{"formula": "KScSe2", "sg": "R-3m", "xc": "SevenNet-0+D3(BJ) (machine-learned potential)", "conventional cell volume (hexagonal axes) [Å³]": 306.4, "number of formula units Z": 3}
{"formula": "C₁₄H₁₃N₃OS", "sg": "P1̄, triclinic", "xc": "r²SCAN+rVV10", "conventional cell volume (Z = 2) [Å³]": 620.2}
{"formula": "titanium molybdenum nitride (TiMoN₂)", "sg": "Pmmn, orthorhombic", "xc": "r2SCAN meta-GGA", "conventional cell volume (Z = 2) [Å³]": 77.28}
{"formula": "HgZnTe2", "sg": "R3m", "xc": "Stillinger-Weber (force field)", "conventional cell volume (hexagonal axes) [Å³]": 741.4, "number of formula units Z": 6}
{"formula": "Tc₂CuIn₈ intermetallic", "sg": "P4/mmm, tetragonal", "xc": "GGA-PBEsol", "conventional cell volume (Z = 1) [Å³]": 245.1}
{"formula": "gallium aluminum arsenide (Ga₂AlAs₃)", "sg": "I4̄m2, tetragonal", "xc": "r2SCAN meta-GGA", "conventional cell volume [Å³]": 273.5, "number of formula units Z": 2}
{"formula": "barium tantalum oxide (Ba₂TaO₅)", "sg": "Pnma, orthorhombic", "xc": "r2SCAN meta-GGA", "conventional cell volume [Å³]": 512.6, "number of formula units Z": 4}
{"formula": "Cu11As", "sg": "P-3m1", "xc": "r2SCAN meta-GGA", "conventional cell volume [Å³]": 142.1, "number of atoms in the cell": 12}
{"formula": "Cs₂AuAsI₆", "sg": "I4/mmm, tetragonal", "xc": "PET-MAD-S 1.6 (machine-learned potential)", "conventional cell volume (20 atoms) [Å³]": 796.4, "volume per atom [Å³]": 39.82}
{"formula": "gallium nitride (GaN)", "sg": "R3m, rhombohedral", "xc": "GGA-PBEsol", "conventional cell volume (hexagonal axes, 30 atoms) [Å³]": 341.2}
{"formula": "(C4H6O6)(C4H4N2)", "sg": "P1", "xc": "r²SCAN+rVV10", "conventional cell volume [Å³]": 229.3, "number of formula units Z": 1}
{"formula": "Ra₃La(BO₃)₃", "sg": "R3̄, rhombohedral", "xc": "r2SCAN meta-GGA", "conventional cell volume (hexagonal axes) [Å³]": 1531, "number of atoms in the cell": 96, "volume per atom [Å³]": 15.95}